crystal  symmetry  method  result
SrAlGeF  P4/nmm  r2SCAN meta-GGA  rms vibrational amplitude of strontium along a single axis at T = 0 K 0.043 Å; rms vibrational amplitude of aluminum along a single axis at T = 0 K 0.053 Å; rms vibrational amplitude of germanium along a single axis at T = 0 K 0.043 Å; rms vibrational amplitude of fluorine along a single axis at T = 0 K 0.063 Å
Bi2GeTe4  R-3m  r2SCAN+rVV10  rms vibrational amplitude of bismuth along a single axis at T = 0 K 0.039 Å; rms vibrational amplitude of germanium along a single axis at T = 0 K 0.056 Å; rms vibrational amplitude of tellurium along a single axis at T = 0 K 0.040 Å
ordered CdSe0.75S0.25  Pmn2_1  r2SCAN+rVV10  rms vibrational amplitude of cadmium along a single axis at T = 0 K 0.048 Å; rms vibrational amplitude of selenium along a single axis at T = 0 K 0.046 Å; rms vibrational amplitude of sulfur along a single axis at T = 0 K 0.054 Å
LaScTeO6  P-31c  r2SCAN meta-GGA  rms vibrational amplitude of lanthanum along a single axis at T = 0 K 0.035 Å; rms vibrational amplitude of scandium along a single axis at T = 0 K 0.042 Å; rms vibrational amplitude of tellurium along a single axis at T = 0 K 0.029 Å; rms vibrational amplitude of oxygen along a single axis at T = 0 K 0.057 Å
Zn4InGaO7  P6_3/mmc  r2SCAN meta-GGA  rms vibrational amplitude of zinc along a single axis at T = 0 K 0.042 Å; rms vibrational amplitude of indium along a single axis at T = 0 K 0.033 Å; rms vibrational amplitude of gallium along a single axis at T = 0 K 0.036 Å; rms vibrational amplitude of oxygen along a single axis at T = 0 K 0.053 Å
Ag3PO4 (silver phosphate)  R3c  r2SCAN meta-GGA  rms vibrational amplitude of silver along a single axis at T = 0 K 0.052 Å; rms vibrational amplitude of phosphorus along a single axis at T = 0 K 0.046 Å; rms vibrational amplitude of oxygen along a single axis at T = 0 K 0.066 Å
Hf2ZrNi4As4  Pm  r2SCAN meta-GGA  rms vibrational amplitude of hafnium along a single axis at T = 0 K 0.030 Å; rms vibrational amplitude of zirconium along a single axis at T = 0 K 0.034 Å; rms vibrational amplitude of nickel along a single axis at T = 0 K 0.043 Å; rms vibrational amplitude of arsenic along a single axis at T = 0 K 0.037 Å
BaYAgTe2Se  Cmcm  r2SCAN+rVV10  rms vibrational amplitude of silver along a single axis at T = 0 K 0.048 Å; rms vibrational amplitude of barium along a single axis at T = 0 K 0.041 Å; rms vibrational amplitude of yttrium along a single axis at T = 0 K 0.042 Å; rms vibrational amplitude of tellurium along a single axis at T = 0 K 0.039 Å; rms vibrational amplitude of selenium along a single axis at T = 0 K 0.043 Å